Computed values

Q: What does DFT (r2SCAN) give for the AlPt6Li3(1 3 1) surface (space group Cmmm)?
A: The surface energy σ is 1.49 J m-2.

Task: estimate the DFT (r2SCAN) result for the (130) surface of PbZrO3 (space group I4/m).
Answer: surface energy σ 0.40 J m-2

Task: estimate the PET-OMat-S (machine-learned potential) result for the (010) surface of TiTaMo4 (space group Cmmm) (14.3 Å film).
Answer: surface energy σ 3.57 J m-2

Q: What does DFT (r2SCAN) give for the Ga2Mo(0 0 1) surface (space group Fddd)?
A: The surface energy σ is 1.58 J m-2.